Calculated properties

| compound | space group | functional | result | observed |
|---|---|---|---|---|
| Al3AuY | #62 | r2SCAN | orbital-resolved DOS at EF for Y 4d (eV⁻¹ per Y atom) 0.64; orbital-resolved DOS at EF for Au 5d (eV⁻¹ per Au atom) 0.050; orbital-resolved DOS at EF for Al 3p (eV⁻¹ per Al atom) 0.16 | - |
| Al4NiPtRu2 | #99 | HSE06 | near-Fermi-level density of states (DOS, window half-width ≈ 0.2 eV) 0.237 states/eV per atom | - |
| α-lanthanum disulfide | - | r2SCAN | shear elastic modulus 38.7 GPa; Young modulus 98.7 GPa; Poisson's coefficient ν 0.28; mass density 4.81 g/cm3; bulk modulus 72.6 GPa; universal anisotropy index (5G_V/GR + KV/KR − 6) 0.14 | LaS2 (tetragonal): density = 4.9 g/cm³ |
| Gd3O(CO3)3(OH) | #159 | PBEsol, at the ground state's structure | estimated energy of the trivalent cerium 5d state below the bottom of the conduction band 0.84 eV | - |